First-principles data

Li3Sc2Al15 (space group R-3m) / r²SCAN / ΔH_f -0.24 eV per atom
C₁₀H₆Cl₂AgI₄N₂ (space group P1̄) / r2SCAN+D3(BJ) / ΔH_f -0.03 eV per atom
Zr₂IrPt₃Si₄ (space group P4̄m2) / r²SCAN / ΔH_f -1.01 eV per atom
InAl₃AsSb₃ (space group Pmm2) / GGA-PBEsol / ΔH_f -0.15 eV per atom